formula  symmetry  method  remark  result
CdMn2NAs  Cmcm  r2SCAN meta-GGA  doubtful: it relaxed to a cell whose proportions differ from the given one's by over 8%  volume of the conventional unit cell (20 atoms) 316.8 Å³; volume per atom 15.84 Å³
RbKMg2BiSb  Imm2  PET-OMAD-S (machine-learned potential)  -  unit cell volume (Z = 4) 794.1 Å³
CaAu2Sn  P63/mmc  r2SCAN meta-GGA  -  volume of the unit cell 179.8 Å³; number of atoms in the cell 8
rock-salt AgCl  Fm-3m  PET-OMat-S (machine-learned potential)  -  unit cell volume (Z = 4) 175.9 Å³
KLuO2  R-3m  r2SCAN meta-GGA  -  volume of the unit cell (hexagonal axes, 12 atoms) 183.5 Å³
MgZnSnO4  Pmc21  DFT (PBE)  -  unit cell volume (Z = 2) 168.2 Å³
W8Hg  I4/mmm  DFT-LDA  -  unit-cell volume 285.4 Å³; number of atoms in the cell 18
LaTiAl2O6  Imm2  DFT (PBEsol)  -  cell volume V (20 atoms) 202.1 Å³